First-principles data

Within hybrid DFT (HSE06), Cs2TlVSe4 [No. 121] is found to have a V/N of 37 Å^3/atom. ZrAu6In [No. 25] was studied in DFT (r2SCAN), where its V/N equals 18 Å^3/atom. TaFe2B2 [No. 139] was studied in DFT (r2SCAN), where its V/N equals 10 Å^3/atom. Tl2Ra2Cu2HgO8 [I4mm] was studied in DFT (r2SCAN), where its V/N equals 15 Å^3/atom.